First-principles data

r2SCAN run on Tl2Ag2NpS4 (space group C2/m) finished: electron density-of-states effective mass = 5.4 m0, effective density of states in the conduction band at 300 K = 3.2e+20 per cm³, gap to the next-higher conduction band in the same spin channel = 0.00 eV, energy distance to the bottom of the conduction band of opposite spin = 0.68 eV, effective mass of holes = 1.2 m0, m_dh* = 1.1 m0
r2SCAN run on AuIrSe2 (space group No. 166) finished: electron density-of-states effective mass = 1.1 m0, effective density of states in the conduction band at 300 K = 2.8e+19 per cm³, energy difference between the first and second conduction bands = 2.27 eV, effective mass of holes = 0.88 m0, m_dh* = 3.4 m0, effective density of states in the valence band at 300 K = 1.6e+20 per cm³
r2SCAN+rVV10 run on KCuOsCl6 (space group No. 5) finished: electron density-of-states effective mass = 9.0 m0, effective density of states in the conduction band at 300 K = 6.8e+20 per cm³, gap to the next-higher conduction band in the same spin channel = 0.12 eV, energy distance to the bottom of the conduction band of opposite spin = 2.01 eV, effective mass of holes = 4.5 m0, m_dh* = 5.5 m0
r2SCAN+U run on Ni3PoO6 (space group No. 146) finished: electron density-of-states effective mass = 0.25 m0, effective density of states in the conduction band at 300 K = 3.2e+18 per cm³, gap to the next-higher conduction band in the same spin channel = 3.43 eV, energy distance to the bottom of the conduction band of opposite spin = 0.07 eV, effective mass of holes = 3.7 m0, m_dh* = 3.2 m0